Simulation summary

| compound | symmetry | method | calculated band gap [eV] |
|---|---|---|---|
| triclinic ordered Hf1.5Zr1.5O | No. 1 | MS-PBEl | 0.00 |
| trigonal As2La3Sb | No. 164 | HSEsol | 0.00 |